Simulation summary

At the DFT-r2SCAN level, Sr2MgRh2 (P4/mbm) shows a formation enthalpy of -0.23 eV/atom.

At the DFT-r2SCAN level, RhSbS3 (Pnma) shows a max. phonon frequency of 363 cm⁻¹, a mean vibrational frequency of 223 cm⁻¹, a first-moment Debye temperature of 428 K, a largest phonon band gap of 12 cm⁻¹, a ZPE of 41.5 meV per atom and a cv at 298 K of 0.348 J/g·K.

According to DFT-r2SCAN, Ba2Ag3InGa4 (P-4m2) has a ρ × λ (worst axis) of 36.7 ×10⁻¹⁶ Ω m².

At the DFT-r2SCAN level, CuFeSe2 (P-42m) shows a copper 3d occupation number per atom of 9.7, an occupied Cu 3d band center relative to the valence band maximum of -2.57 eV, an iron 3d occupation number per atom of 6.3, an occupied Fe 3d band center relative to the valence band maximum of -3.96 eV, a selenium 4p occupation number per atom of 4.7 and an occupied Se 4p band center relative to the valence band maximum of -3.50 eV.

According to r2SCAN+rVV10 with HSE06 band edges, Pmc21 AlInN2(110) [wurtzite (10-10)]/C2/c BiVO4(11-1), lattice match 3 has a hole barrier from AlInN2 into BiVO4 of 0.637 eV and an electron barrier from BiVO4 into AlInN2 of 0.0130 eV.

At the DFT-r2SCAN level, Ta3W (Immm) shows a max. phonon frequency of 189 cm⁻¹, a mean vibrational frequency of 137 cm⁻¹, a first-moment Debye temperature of 264 K, a largest phonon band gap of 0 cm⁻¹, a ZPE of 25.6 meV per atom and a cv at 298 K of 0.132 J/g·K.

According to DFT-r2SCAN, Zr3InN (P4/mbm) has a formation enthalpy of -0.99 eV/atom.

At the DFT-r2SCAN level, SrCo3P2 (C2/m) shows a cobalt 3d occupation number per atom of 8.0, a normalized first moment of the occupied Co 3d projected density of states about EF of -2.16 eV, a phosphorus 3p occupation number per atom of 4.0 and a normalized first moment of the occupied P 3p projected density of states about EF of -4.54 eV.

At the r2SCAN shifted to the HSE06 gap level, ErSF (P4/nmm) (remark: 4f levels left out) shows a theoretical offset of the absorption onset above the band gap of 0.45 eV, a direct-transition absorption onset at α = 10 × 10⁴ cm⁻¹ of 4.19 eV, a 589 nm absorption coefficient due to k-conserving transitions of 0.00 per μm and a photovoltaic efficiency limit of a 0.5 μm film from direct optical transitions of 8.9 %.

At the r2SCAN+rVV10 with HSE06 band edges level, arsenic on the oxygen site in Sr4SbAsO (I4mm) (in the growth that favours it most) shows a formation energy in the +3 charge state with the Fermi level at the valence band maximum of 2.20 eV, a formation energy in the +2 charge state with the Fermi level at the valence band maximum of 2.17 eV, a formation energy in the +1 charge state with the Fermi level at the valence band maximum of 2.29 eV, a formation energy in the 0 charge state with the Fermi level at the valence band maximum of 2.76 eV and a formation energy in the -1 charge state with the Fermi level at the valence band maximum of 4.32 eV.

According to DFT-HSE06, La4PAsSb2 (P2/m) (+1% uniaxial strain along [001]) has a theoretical band gap Eg of 0.00 eV.

At the BEEF-vdW level, a neutral oxygen vacancy defect (3-fold site) in BaTi2Nb2O6 (P4/mmm) (33-atom cell, from the pure elements) (remark: doubtful: it includes the strain energy of another functional's geometry) shows an energy of formation of 5.70 eV.